According to PET-OMAD-S (machine-learned potential), ScAgSe2 [P-421m] has an absolute entropy at 298.15 K of 153.12 J/(mol K).
According to r2SCAN, TiSiC2 [R3m] has an absolute entropy at 298.15 K of 47.04 J/(mol K).
According to r2SCAN, AuGaS₂ [R3̄m] has an absolute entropy at 298.15 K of 132.96 J/(mol K).